LDA gives Sr3InO [Pm-3m, cubic] a unit cell volume of 130.5 Å³ and a number of atoms in the cell of 5.
PBEsol predicts that SnTiSe4 [P-42c, tetragonal] has a unit cell volume (Z = 2) of 337.7 Å³.
r²SCAN+U gives Ca3VO4 [Pm-3m, cubic] a volume of the unit cell (8 atoms) of 102.7 Å³.
r²SCAN gives CaAg2SnS4 [P-42m, tetragonal] a unit cell volume (8 atoms) of 206.1 Å³.
r²SCAN gives Heusler Co2FeSn [Fm-3m] a unit-cell volume (Z = 4) of 211.8 Å³ and a volume per atom of 13.24 Å³.
r²SCAN gives Ta2O5 (tantalum(V) oxide) [C2/m, monoclinic] a unit cell volume (Z = 10) of 888.3 Å³ and a volume per atom of 12.69 Å³.
PBEsol predicts that LaZnGa3 [I-4m2] has a conventional cell volume (Z = 2) of 194.4 Å³.
PBE gives MgCdZn6O8 [Imm2, orthorhombic] a unit-cell volume of 431.5 Å³ and a number of atoms in the cell of 32.
PBEsol predicts that ZrSiN2O [Cc, monoclinic] has a cell volume of 306.9 Å³ and a number of atoms in the cell of 20.
r²SCAN gives Ti2Pd3 [Cmcm] a unit cell volume (Z = 4) of 308.2 Å³ and a volume per atom of 15.41 Å³.
PBE predicts that Nb3N2 [R-3m] has a cell volume (hexagonal axes, 15 atoms) of 188.6 Å³.
LDA predicts that HfVGe2 [Imm2, orthorhombic] has a unit cell volume of 135.7 Å³ and a number of formula units Z of 2.
PBEsol gives Hf4Ir3Au [Pm, monoclinic] a cell volume of 143.9 Å³ and a number of formula units Z of 1.
r²SCAN+SOC predicts that Ba2IrZnN [P4/mmm, tetragonal] has a conventional cell volume of 126.9 Å³ and a number of atoms in the cell of 5.
SOGGA11 gives LaYTa2O8 [C2] a conventional cell volume of 322.9 Å³ and a number of atoms in the cell of 24.
PET-OMat-S (machine-learned potential) predicts that Hf2Ni4ZnAl [P-3m1, trigonal] has a cell volume (8 atoms) of 114.8 Å³.
r²SCAN gives CrB-type vanadium monoboride [Cmcm, orthorhombic] a cell volume V (8 atoms) of 71.92 Å³.
r²SCAN predicts that Bi5Ga2O5F6 [P4/mmm, tetragonal] has a cell volume V (Z = 1) of 276.8 Å³ and a volume per atom of 15.38 Å³.
r²SCAN predicts that Lu2PdAg [P4/mmm, tetragonal] has a cell volume of 84.07 Å³ and a number of formula units Z of 1.
PET-OMat-S (machine-learned potential) gives Zn2SSe [P3m1, trigonal] a conventional cell volume (8 atoms) of 175.1 Å³.
Stillinger-Weber (force field) gives CdHgZnTe3 [P3m1, trigonal] a conventional cell volume (6 atoms) of 191.1 Å³.
PBEsol gives Y4CS2 [Cmmm] a unit cell volume of 306.5 Å³ and a number of atoms in the cell of 14.
PBE gives RuRhNi2Al4 [R-3m, rhombohedral] a conventional cell volume (hexagonal axes, 24 atoms) of 309.4 Å³ and a volume per atom of 12.89 Å³.
PET-MAD-S 1.6 (machine-learned potential) predicts that ZrTaWSi6 [P2, monoclinic] has a unit-cell volume (Z = 1) of 131.1 Å³ and a volume per atom of 14.56 Å³.
HSE06 gives Cs4Cu3Ag [Pmm2, orthorhombic] a unit cell volume of 348.0 Å³ and a number of atoms in the cell of 8.
r²SCAN gives La3IrSn3 [C2/m] a conventional cell volume of 803.0 Å³, a number of formula units Z of 4 and a volume per atom of 28.68 Å³.
vdW-DF3-opt1 predicts that LiC2S2 [C2/m, monoclinic] has a unit cell volume of 350.7 Å³ and a number of formula units Z of 4.
PET-OMat-S (machine-learned potential) gives Pt3Zn7 [Amm2] a cell volume (20 atoms) of 295.9 Å³ and a volume per atom of 14.80 Å³.
HSEsol+SOC gives Ta2W3Ti2 [R-3m] a cell volume (hexagonal axes, 21 atoms) of 339.1 Å³ and a volume per atom of 16.15 Å³.
PBE+D3(BJ) predicts that ZrHfO4 [P-3m1, trigonal] has a volume of the conventional unit cell of 84.38 Å³, a number of formula units Z of 1 and a volume per atom of 14.06 Å³.
N12 gives Co3Pt3Ni2 [Fmmm] a unit cell volume (32 atoms) of 397.3 Å³ and a volume per atom of 12.42 Å³.
r²SCAN gives In2GaSb2As [Imm2, orthorhombic] a volume of the unit cell (Z = 2) of 368.6 Å³ and a volume per atom of 30.72 Å³.